DFT results

| compound | symmetry | case | theory | remark | surface formation energy [J m-2] |
|---|---|---|---|---|---|
| (100)-oriented Zr4NiGa surface | No. 97 | 13.3 Å slab | optB88-vdW | doubtful: it includes the strain energy of another functional's geometry | 2.05 |